Simulation summary

r2SCAN+rVV10 predicts that monoclinic ordered Cs0.5K0.5Cl3 [P2/m, monoclinic] has an electron effective mass of 2.20 m_0. r2SCAN+rVV10 with HSE06 band edges gives a Zn vacancy defect (Vac(Zn)) in tetragonal ordered Mg0.25Cd0.25Zn0.5Se [I-42m, tetragonal] (at the chemical potential limit most favorable to the defect) (remark: further charges may be stable) a ΔHf (EF = E_VBM + Eg/2) of 1.56 eV. DFT-HSE06 gives monoclinic bismuth zinc titanate [Pc, monoclinic] a theoretical lowest direct bandgap of 3.84 eV. DFT-r2SCAN predicts that Sc2ZrIr [Pnma] has a N(EF) of 1.05 per eV per atom. rMGGAC predicts that BaMnWO6 [P312] has an orientationally averaged effective hole mass (harmonic average) of 1.887 m_0 and a maximum atom-resolved spin moment of 2.920 Bohr magnetons. r2SCAN+U+rVV10 predicts that monoclinic KFe2PdCl8 [C2/m, monoclinic] has an atomic volume of 26.2 Å3/atom. DFT-r2SCAN gives tetragonal Ba2In3Al4Sn [P-4m2, tetragonal] a Fermi-level density of states g(EF) in the presence of SOC of 0.23 per eV per atom. DFT-PBEsol gives AgIn3 [Pm-3m] (remark: doubtful) an average DOS within approximately ±0.4 eV of the Fermi level of 0.406 states/eV per atom.